First-principles data

- Mg7 Tl1 (#187): DFT (PBEsol) volume of the unit cell 180.5 Å³, number of atoms in the cell 8, volume per atom 22.56 Å³
- CuAu-ordered Ga₂AsP: DFT-LDA volume of the unit cell 83.00 Å³, number of formula units Z 1
- Cd2 Mg5 O7 (#160): DFT (PBEsol) volume of the unit cell (hexagonal axes) 548.9 Å³, number of formula units Z 3
- cubic Laves phase LuAl2 (Fd-3m): r2SCAN meta-GGA volume of the unit cell (Z = 8) 457.9 Å³
- In3 Ni2 Sr1 (#191): r2SCAN meta-GGA volume of the unit cell 126.3 Å³, number of formula units Z 1
- Ni5 O6 (#123): r2SCAN meta-GGA volume of the unit cell (11 atoms) 102.8 Å³
- AlBP2 (R3m): DFT (PBEsol) volume of the unit cell (hexagonal axes, 12 atoms) 190.0 Å³
- Al2 O3 (#160): MACE-MPA-0+D3(BJ) (machine-learned potential) volume of the unit cell (hexagonal axes, Z = 3) 137.1 Å³
- Co1 Pd3 Ti8 (#123): DFT (PBEsol) volume of the unit cell (Z = 1) 180.9 Å³
- Ag3AsS4 (I-42m): PET-OMat-S+D3(BJ) (machine-learned potential) volume of the unit cell 355.1 Å³, number of atoms in the cell 16
- Mg7Si4O14(OH)2 (C2): optB88-vdW volume of the unit cell (58 atoms) 549.3 Å³
- Ba2Sr2BeO5 (P212121): r2SCAN meta-GGA volume of the unit cell 698.4 Å³, number of formula units Z 4
- Ni2CoAgIn2 (Amm2): DFT (PBEsol) volume of the unit cell (Z = 2) 201.8 Å³
- Co1 La1 Si1 (#129): r2SCAN meta-GGA volume of the unit cell (Z = 2) 120.8 Å³
- Pd3 Se2 (#155): r2SCAN+rVV10 volume of the unit cell (hexagonal axes) 279.0 Å³, number of atoms in the cell 15
- C1 N2 Nb1 Zr2 (#44): DFT (PBEsol) volume of the unit cell (Z = 2) 139.2 Å³, volume per atom 11.60 Å³
- Ag4 Au2 Nb1 S1 Se7 Ta1 (#6): DFT (PBEsol) volume of the unit cell 441.1 Å³, number of atoms in the cell 16
- Li1 N4 Ti3 (#12): r2SCAN meta-GGA volume of the unit cell 148.6 Å³, number of formula units Z 2, volume per atom 9.290 Å³
- Na1 S2 (#194): PBE+D3(BJ) volume of the unit cell 111.7 Å³, number of atoms in the cell 6
- B1 Li2 Pt3 (#212): optB88-vdW volume of the unit cell (Z = 4) 320.2 Å³
- BaSrZn2 (R3m): r2SCAN+SOC volume of the unit cell (hexagonal axes) 445.7 Å³, number of formula units Z 3
- HgSnSe (P3m1): r2SCAN meta-GGA volume of the unit cell 86.91 Å³, number of atoms in the cell 3
- Al5N4P (Imm2): rMS-RPBEl volume of the unit cell (Z = 2) 243.8 Å³
- LaAlS3 (R-3c): HSE06 hybrid DFT volume of the unit cell (hexagonal axes) 608.6 Å³, number of formula units Z 6
- Br1 Cs1 O6 Sb4 (#191): r2SCAN+rVV10 volume of the unit cell 273.4 Å³, number of formula units Z 1
- Hf1 Ni1 Si2 (#129): r2SCAN+rVV10 volume of the unit cell (Z = 2) 117.1 Å³
- Bi2O(SeO4)2 (C2/m): r2SCAN meta-GGA volume of the unit cell (Z = 4) 852.8 Å³, volume per atom 16.40 Å³
- SrAgO2 (P4/mmm): r2SCAN+D4 volume of the unit cell 58.63 Å³, number of formula units Z 1, volume per atom 14.66 Å³
- Cd2 S1 Se1 (#123): DFT (PBEsol) volume of the unit cell 84.56 Å³, number of formula units Z 1, volume per atom 21.14 Å³
- PtGaTaTe5 (P63mc): r2SCAN+rVV10 volume of the unit cell 443.4 Å³, number of atoms in the cell 16, volume per atom 27.71 Å³
- Au1 Cu1 Rb2 Se2 (#12): PBEsol+D3(BJ) volume of the unit cell (Z = 2) 370.4 Å³, volume per atom 30.87 Å³
- A-type Gd₂O₃: r2SCAN meta-GGA volume of the unit cell (Z = 1) 70.98 Å³, volume per atom 14.20 Å³